Calculated properties

At the r²SCAN+SOC level, mobile electrons in digallium tritelluride in Cc, monoclinic (remark: The undoped crystal's own electrons and holes change the coefficient by 10 μV/K or more up to 10¹⁸ per cm³ at 900 K, and the second set's often at heavier doping and lower temperature too. Those values hang on the gap, and on giving electrons and holes the same relaxation time. r2SCAN usually makes a gap too narrow. HSE06 gives these bands a gap of 1.15 eV) shows a maximum PF/τ at 300 K with a Seebeck coefficient of at least 100 μV/K in magnitude of 9.9 ×10¹⁰ W/(m K² s).
At the r2SCAN level, Ba11 O24 Os4 in I41/a, tetragonal shows a bulk modulus B of 92 GPa.
At the r2SCAN level, Au1 P1 Sr1 in P-6m2, hexagonal shows a stiffness matrix element C13 of 32.65 GPa, a stiffness matrix element C33 of 103.6 GPa, a stiffness matrix element C44 of 31.61 GPa, a Voigt-Reuss-Hill Poisson ratio ν_VRH of 0.268, a longitudinal acoustic velocity (polycrystalline average) of 4.067 km s⁻¹ and an isotropic aggregate V_S of 2.291 km s⁻¹.
According to LDA, alpha-Bi2SeO5 has a theoretical energy gap of 2.73 eV.